Calculations on LuZrNi4 intermetallic (F-43m) with DFT (r2SCAN) yield a D_calc of 9.89 g/cm³, an E_hull (compound itself excluded from the hull) of 36 meV per atom, an atomization energy per atom of 5.19 eV atom⁻¹ and a Fermi-level density of states of 0.78 per eV per atom.

With r2SCAN+rVV10, we obtain for a sheet of Al2SeS (P63mc) (2 layers) a surface EA of 4.1 eV.

Calculations on yttrium aluminum carbide (YAl3C3) (R3m) with DFT (r2SCAN) yield a calculated band gap E_g of 0.9 eV.

Calculations on Pt2SeS3 (P63mc) with r2SCAN+rVV10 yield a D_calc of 7.81 g/cm³ and an atomization energy per atom of 4.47 eV atom⁻¹.

Calculations on sodium titanium tantalum sulfide (NaTiTaS4) (P2/m) with DFT (r2SCAN) yield a net spin moment of 0.0 Bohr magnetons per atom.

With r2SCAN with the coupling to phonons, we obtain for strontium rhodium hydride (Sr2RhH6) (Fm-3m) a r2SCAN Sommerfeld coefficient of 3.75 mJ/(mol K²).

Calculations on AlO(OH) (Pmn21) with r2SCAN+rVV10 yield a net spin moment of 0.0 Bohr magnetons per atom.

Calculations on YCu2Al3 (P6/mmm) with DFT (r2SCAN) yield a D_calc of 5.00 g/cm³, an E_hull (compound itself excluded from the hull) of -7 meV per atom, an atomization energy per atom of 4.26 eV atom⁻¹ and a Fermi-level density of states of 0.25 per eV per atom.

With DFT-PBEsol, we obtain for zirconium platinum germanide (ZrPtGe) (F-43m) (at 12 GPa) a lowest zone-centre optic mode frequency (negative when imaginary) of 201.4 cm-1, a mean phonon thermal conductivity κ_ph at a temperature of 300 K of 24.25 W/(m·K) and an average κ_L at room temperature (isotopically pure) of 25.24 W/(m·K).

With DFT-PBEsol, we obtain for TiVC2 (P-4m2) an atomic volume of 12 Å³/atom.

With DFT (LDA), we obtain for cristobalite-like GeSe2 (I-42d) (-2.4% uniaxial strain along [100]) a calculated band gap E_g of 1.2 eV. In experiments on unstrained GeSe2 (amorphous), the optical gap is 2.2 eV (optical absorption).

Calculations on UPtAs (F-43m) with DFT (r2SCAN) yield a D_calc of 12.25 g/cm³, an atomization energy per atom of 5.54 eV atom⁻¹ and a Fermi-level density of states of 0.099 per eV per atom.